Calculations on CuAgY2O4 in P-6m2 with r2SCAN shifted to the HSE06 gap yield an ordinary index n_o at 589 nm (E ⊥ c) of 2.16 and a refractive index along the c axis at 589 nm of 2.04.